PET-OMat-S+D3(BJ) (machine-learned potential) predicts that triclinic C3H6N8 [P-1] has a unit cell volume (Z = 2) of 296.8 Å³ and a volume per atom of 8.730 Å³.
SevenNet-0+D3(BJ) (machine-learned potential) gives zinc-blende beryllium oxide a unit cell volume (Z = 4) of 54.66 Å³ and a volume per atom of 6.833 Å³.
PBE predicts that CsRbClI [R3m] has a unit cell volume (hexagonal axes) of 577.0 Å³ and a number of formula units Z of 3.
r2SCAN predicts that monoclinic CsIn5S8 [C2/m] has a unit cell volume (Z = 2) of 684.0 Å³.
optB88-vdW predicts that Hf2SnSe4Te2 [C2/m] has a unit cell volume of 520.4 Å³ and a number of atoms in the cell of 18.
r2SCAN predicts that TaNbC2 [P-3m1] has a unit cell volume of 47.19 Å³ and a number of formula units Z of 1.
r2SCAN gives Co7Si [Fm-3m] a unit cell volume of 346.2 Å³ and a number of formula units Z of 4.
r2SCAN gives triclinic Ca3BeTiN4 [P-1] a unit cell volume of 259.7 Å³ and a number of formula units Z of 2.
vdW-DF3-opt1 gives monoclinic GeSnSSe [Cm] a unit cell volume of 375.0 Å³ and a number of formula units Z of 4.
r²SCAN+rVV10 gives BaAu2Te2 [Fmmm] a unit cell volume (Z = 4) of 617.4 Å³.
MACE-MPA-0 (machine-learned potential) predicts that orthorhombic BaSrZnBi2 [Cmc21] has a unit cell volume (20 atoms) of 721.3 Å³.
rev-vdW-DF2 predicts that monoclinic SnS2 (tin disulfide) [P21/c] has a unit cell volume of 324.3 Å³ and a number of atoms in the cell of 12.